Calculated properties

r2SCAN + spin-orbit coupling run on BaMgBiF in P4/nmm (remark: The undoped crystal's own electrons and holes change the coefficient by 10 μV/K or more up to 10¹⁸ per cm³ at 900 K, and the second set's often at heavier doping and lower temperature too. Those values hang on the gap, and on giving electrons and holes the same relaxation time. r2SCAN usually makes a gap too narrow. HSE06 gives these bands a gap of 0.90 eV) finished: undoped thermopower at 600 K with ∇T along a = -5 uV/K, undoped thermopower at 900 K with ∇T along a = -16 uV/K, thermoelectric power of the undoped crystal parallel to the c axis at 600 K = -860 uV/K, thermoelectric power of the undoped crystal parallel to the c axis at 900 K = -674 uV/K
r2SCAN + spin-orbit coupling run on NaAlSi in P4/nmm (remark: The undoped crystal's own electrons and holes change the coefficient by 10 μV/K or more up to 10²¹ per cm³ at 300 K, up to 10²¹ at 600 K and up to 10²¹ at 900 K, and the second set's often at heavier doping and lower temperature too. Those values hang on the overlap, and on giving electrons and holes the same relaxation time. r2SCAN can close a real gap. HSE06 gives these bands no gap) finished: thermopower S (undoped, T = 300 K) = 42 uV/K, thermopower S (undoped, T = 600 K) = 55 uV/K, thermopower S (undoped, T = 900 K) = 55 uV/K
HSE06 + spin-orbit coupling run on Ba₂Ca₂As₂O in I4/mmm finished: undoped thermopower at 600 K with ∇T along a = -91 uV/K, undoped thermopower at 900 K with ∇T along a = -102 uV/K, thermoelectric power of the undoped crystal parallel to the c axis at 600 K = -232 uV/K, thermoelectric power of the undoped crystal parallel to the c axis at 900 K = -199 uV/K
HSE06 + spin-orbit coupling run on rucklidgeite (PbBi₂Te₄) finished: undoped thermopower at 300 K with ∇T along a = -63 uV/K, undoped thermopower at 600 K with ∇T along a = 4 uV/K, thermoelectric power of the undoped crystal parallel to the c axis at 300 K = 281 uV/K, thermoelectric power of the undoped crystal parallel to the c axis at 600 K = 310 uV/K, thermoelectric power of the undoped crystal parallel to the c axis at 900 K = 272 uV/K
r2SCAN + spin-orbit coupling run on SrAuScTe₃ in P2₁/m (remark: The undoped crystal's own electrons and holes change the coefficient by 10 μV/K or more up to 10¹⁹ per cm³ at 600 K and up to 10¹⁹ at 900 K, and the second set's often at heavier doping and lower temperature too. Those values hang on the gap, and on giving electrons and holes the same relaxation time. r2SCAN usually makes a gap too narrow. HSE06 gives these bands a gap of 0.57 eV) finished: Seebeck coefficient along the maximum-conductivity direction at zero doping and T = 300 K = 295 uV/K, Seebeck coefficient along the maximum-conductivity direction at zero doping and T = 600 K = 166 uV/K, Seebeck coefficient along the maximum-conductivity direction at zero doping and T = 900 K = 112 uV/K, intrinsic S at T = 300 K along the principal axis with the second-largest σ = -266 uV/K, intrinsic S at T = 600 K along the principal axis with the second-largest σ = -197 uV/K, intrinsic S at T = 900 K along the principal axis with the second-largest σ = -167 uV/K
r2SCAN + spin-orbit coupling run on YIn3S6 in P21/m finished: thermopower S (undoped, T = 900 K) = -559 uV/K
r2SCAN + spin-orbit coupling run on orthorhombic Ca₂Sn (remark: The undoped crystal's own electrons and holes change the coefficient by 10 μV/K or more up to 10¹⁹ per cm³ at 600 K and up to 10²⁰ at 900 K, and the second set's often at heavier doping and lower temperature too. Those values, of which some even have their sign reversed, hang on the gap, and on giving electrons and holes the same relaxation time. r2SCAN usually makes a gap too narrow. HSE06 gives these bands a gap of 0.37 eV) finished: thermoelectric power of the undoped crystal parallel to the c axis at 300 K = -177 uV/K, thermoelectric power of the undoped crystal parallel to the c axis at 600 K = -205 uV/K, thermoelectric power of the undoped crystal parallel to the c axis at 900 K = -174 uV/K
r2SCAN + spin-orbit coupling run on Sr₆Se₅ in C2/m (remark: The undoped crystal's own electrons and holes change the coefficient by 10 μV/K or more up to 10¹⁸ per cm³ at 300 K, up to 10²⁰ at 600 K and up to 10²⁰ at 900 K, and the second set's often at heavier doping and lower temperature too. Those values, of which some even have their sign reversed, hang on the gap, and on giving electrons and holes the same relaxation time. r2SCAN usually makes a gap too narrow. HSE06 gives these bands a gap of 0.71 eV) finished: Seebeck coefficient along the maximum-conductivity direction at zero doping and T = 300 K = -425 uV/K, Seebeck coefficient along the maximum-conductivity direction at zero doping and T = 600 K = -294 uV/K, Seebeck coefficient along the maximum-conductivity direction at zero doping and T = 900 K = -237 uV/K, intrinsic S at T = 300 K along the principal axis with the second-largest σ = -636 uV/K, intrinsic S at T = 600 K along the principal axis with the second-largest σ = -369 uV/K, intrinsic S at T = 900 K along the principal axis with the second-largest σ = -285 uV/K